Fe11Ti5O24 (iron titanium oxide) (P1, no. 1) / r²SCAN+U shifted to the HSE06 gap / RI at 589 nm (vibration direction 48° from b): 1.90 / refractive index n for 589 nm light polarised at 55° to the c axis: 2.27 / refractive index n for 589 nm light polarised at 38° to the c axis: 2.46
ZrPN3 (C2/c, no. 15) / r²SCAN shifted to the HSE06 gap / refractive index for 589 nm light polarised at an angle of 26° to the a-axis: 2.48 / b-axis refractive index at 589 nm: 2.51 / refractive index n for 589 nm light polarised at 41° to the c axis: 2.68
švenekite (CaH4As2O8) / r²SCAN shifted to the HSE06 gap / RI at 589 nm (vibration direction 38° from b): 1.64 / refractive index for 589 nm light polarised at an angle of 22° to the a-axis: 1.68 / refractive index n for 589 nm light polarised at 52° to the c axis: 1.69
K3Tl5Br8 (R-3m) / r²SCAN shifted to the HSE06 gap + SOC / ordinary index no at 589 nm (E ⊥ c): 2.10 / real part of the refractive index for E ∥ c at 589 nm: 2.11
CsTlMn2Cl6 (cesium thallium manganese chloride) (C2/c, no. 15) / r²SCAN+U+rVV10 shifted to the HSE06 gap / n(589 nm) nearly ⊥ ab: 1.78 / b-axis refractive index at 589 nm: 1.79 / refractive index for 589 nm light polarised at an angle of 4° to the a-axis: 1.81
C6H6N2S (P21/c) / r²SCAN+rVV10 shifted to the HSE06 gap / refractive index n for 589 nm light polarised at 7° to the c axis: 1.67 / b-axis refractive index at 589 nm: 2.04 / refractive index at 589 nm nearly parallel to a*: 2.15
RbVF4 (rubidium vanadium fluoride) (Cmmm, no. 65) / r²SCAN+U shifted to the HSE06 gap / n (E ∥ a, λ = 589 nm): 1.47 / b-axis refractive index at 589 nm: 1.48 / real part of the refractive index for E ∥ c at 589 nm: 1.51
Ac5Ta2O12 (actinium tantalum oxide) (C2/m, no. 12) / r²SCAN shifted to the HSE06 gap / real part of the refractive index for E ∥ c at 589 nm: 1.94 / b-axis refractive index at 589 nm: 2.07 / n(589 nm) for E ⊥ bc: 2.08
CsTl2TaO4 (cesium thallium tantalum oxide) (Imm2, no. 44) / r²SCAN shifted to the HSE06 gap / n (E ∥ a, λ = 589 nm): 2.01 / b-axis refractive index at 589 nm: 2.03 / real part of the refractive index for E ∥ c at 589 nm: 1.98
K3Ho2ScO6 (potassium holmium scandium oxide) (C2/m, no. 12) / r²SCAN shifted to the HSE06 gap / index of refraction at 589 nm for light polarized perpendicular to the ab-plane: 1.79 / n (E ∥ a, λ = 589 nm): 1.87 / b-axis refractive index at 589 nm: 1.87
RbRhF6 (rubidium rhodium fluoride) (R-3, no. 148) / r²SCAN shifted to the HSE06 gap / ordinary index no at 589 nm (E ⊥ c): 2.66 / real part of the refractive index for E ∥ c at 589 nm: 2.50
Tl3ThCl7 (thallium thorium chloride) (Cm, no. 8) / r²SCAN+rVV10 shifted to the HSE06 gap / b-axis refractive index at 589 nm: 2.00 / refractive index for 589 nm light polarised at an angle of 23° to the a-axis: 2.02 / refractive index n for 589 nm light polarised at 43° to the c axis: 2.03
Ca2SrPo3 (Immm, no. 71) / r²SCAN shifted to the HSE06 gap + SOC / n (E ∥ a, λ = 589 nm): 3.27 / b-axis refractive index at 589 nm: 3.28 / real part of the refractive index for E ∥ c at 589 nm: 3.29
Ta2Rh2GaSb (I-42d) / r²SCAN shifted to the HSE06 gap / ordinary index no at 589 nm (E ⊥ c): 5.25 / real part of the refractive index for E ∥ c at 589 nm: 5.49
K3Pr2SmSe6 (C2/m) / r²SCAN+rVV10 shifted to the HSE06 gap / index of refraction at 589 nm for light polarized perpendicular to the ab-plane: 2.33 / b-axis refractive index at 589 nm: 2.52 / n (E ∥ a, λ = 589 nm): 2.52
AgBSe2 (P-1, no. 2) / r²SCAN+rVV10 shifted to the HSE06 gap / refractive index n for 589 nm light polarised at 46° to the c axis: 2.50 / RI at 589 nm (vibration direction 37° from b): 2.69 / refractive index n for 589 nm light polarised at 44° to the c axis: 3.14